At the an independent-particle absorption spectrum (r2SCAN, shifted to HSE06's gap) level, cubic NaSr4B3N6 (Im-3m, no. 229) (gap: HSE06, wavelength: 589, thickness: 500) shows an Abbe number (ν_d) of 25.1.